NaNiF3 in Cmcm, no. 63 was studied in r2SCAN, where its volume of the unit cell (20 atoms) equals 219.2 Å³ and its volume per atom equals 10.96 Å³.